DFT results

r2SCAN meta-GGA run on orthorhombic PbHg(SCN)4 [I222] finished: clamped-ion dielectric permittivity ε(∞) = 4.10, wavenumber of the lowest optical phonon at the Γ point = 34 cm-1, maximum zone-center phonon frequency with LO-TO splitting = 2174 cm-1